Computed values

TaRuCo [P6₃/mmc, No. 194], at 6 GPa | r2SCAN meta-GGA | lowest optical phonon at the zone centre (negative if imaginary) 95.67 cm⁻¹
BeO [P4₂/mnm, No. 136], at 5 GPa | r2SCAN meta-GGA | lowest optical phonon at the zone centre (negative if imaginary) 180.2 cm⁻¹ | mean lattice thermal conductivity at 300 K 226.0 W/(m K) | lattice thermal conductivity across the c axis at 300 K 177.6 W/(m K) | lattice thermal conductivity along the c axis at 300 K 322.9 W/(m K) | mean lattice thermal conductivity at 300 K with a single isotope of each element 228.3 W/(m K); vs experimental value: BeO (P63mc) at ambient pressure: thermal conductivity 2.1 W/(cm K) (ceramic, 98% BeO); BeO (bromellite, P63mc) at ambient pressure: thermal conductivity 370 W/(m K) (in the basal plane); BeO (wurtzite, P63mc) at ambient pressure: thermal conductivity 250 W/(m K) (ceramic)
In4P2BiSb [P3m1] | HSE06 hybrid DFT | lowest optical phonon at the zone centre (negative if imaginary) 24.95 cm⁻¹
Pt₂SSe [P-4m2, No. 115] | SG4 | lowest optical phonon at the zone centre (negative if imaginary) 96.94 cm⁻¹
SnO₂ [Ama2, No. 40] | r2SCAN meta-GGA | lowest optical phonon at the zone centre (negative if imaginary) 11.51 cm⁻¹
GaAl₃N₂Bi₂ [Cmm2, No. 35], on the lattice of GaAl3N2Sb2 | MACE-MPA-0 (machine-learned potential) | lowest optical phonon at the zone centre (negative if imaginary) -136.1 cm⁻¹
Bi2O2S [Pnnm] | HSE06 hybrid DFT | lowest optical phonon at the zone centre (negative if imaginary) 17.15 cm⁻¹
W₃Hf₂Ta₃C₈ [P2/m, No. 10] | MACE-MPA-0 (machine-learned potential) | lowest optical phonon at the zone centre (negative if imaginary) -47.84 cm⁻¹
MgHfIrZn [F-43m, No. 216], on the lattice of MgTiIrZn | SevenNet-0 (machine-learned potential) | lowest optical phonon at the zone centre (negative if imaginary) 67.68 cm⁻¹
Mg₅OTe₄ [I-4m2, No. 119] | MACE-MPA-0 (machine-learned potential) | lowest optical phonon at the zone centre (negative if imaginary) 21.95 cm⁻¹
Hf2MoNi [P4/mmm], on the lattice of Hf2MoPd | DFT (PBEsol) (remark: doubtful: differences from other cells or methods may come from unequal k-meshes, smearings or other settings) | lowest optical phonon at the zone centre (negative if imaginary) 71.14 cm⁻¹
Li2CdSnSe4 [I-42m] | vdW-DF-cx | lowest optical phonon at the zone centre (negative if imaginary) 46.71 cm⁻¹
YCd₂PO₆ [R-3, No. 148] | r2SCAN meta-GGA | lowest optical phonon at the zone centre (negative if imaginary) 71.20 cm⁻¹ | mean electronic relative permittivity 4.302 | long-wavelength refractive index (mean over directions) 2.074 | birefringence (extraordinary less ordinary index) -0.057
Cs₂MnCl₅Br [I4mm, No. 107] | MACE-MPA-0 (machine-learned potential) | lowest optical phonon at the zone centre (negative if imaginary) 39.39 cm⁻¹
CeYLi₄In₂ [P4/mmm, No. 123] | MACE-MPA-0 (machine-learned potential) | lowest optical phonon at the zone centre (negative if imaginary) 65.99 cm⁻¹
BaSrPt₂Ge₆ [Amm2, No. 38] | PET-MAD-S 1.6 (machine-learned potential) | lowest optical phonon at the zone centre (negative if imaginary) 66.08 cm⁻¹
Ta3Ir4Cu [Pmmm] | DFT (PBEsol) | lowest optical phonon at the zone centre (negative if imaginary) 74.24 cm⁻¹
ScCuOS [P4/nmm, No. 129] | DFT (PBEsol) | lowest optical phonon at the zone centre (negative if imaginary) 47.74 cm⁻¹ | mean electronic relative permittivity 8.882 | long-wavelength refractive index (mean over directions) 2.980
ScCu₄In [F-43m, No. 216], +1.6% uniaxial strain along [001] | r2SCAN meta-GGA | lowest optical phonon at the zone centre (negative if imaginary) 106.4 cm⁻¹
Mg₃ZnS₄ [I-42m, No. 121], on the lattice of Mg3ZnSe4 | r2SCAN meta-GGA | lowest optical phonon at the zone centre (negative if imaginary) 115.7 cm⁻¹ | mean electronic relative permittivity 4.111 | long-wavelength refractive index (mean over directions) 2.027 | birefringence (extraordinary less ordinary index) 0.001
PtTeSe4 [C2/m] | rVV10 | lowest optical phonon at the zone centre (negative if imaginary) 67.32 cm⁻¹
Rb₃VSe₄ [I-43m, No. 217] | PET-OMat-S (machine-learned potential) | lowest optical phonon at the zone centre (negative if imaginary) 36.10 cm⁻¹
Cu₂In [Cmcm, No. 63], +0.5% biaxial strain in the (001) plane | DFT (PBEsol) | lowest optical phonon at the zone centre (negative if imaginary) 80.11 cm⁻¹
HfPdCuSn₂ [I-4m2, No. 119] | r2SCAN meta-GGA | lowest optical phonon at the zone centre (negative if imaginary) 55.86 cm⁻¹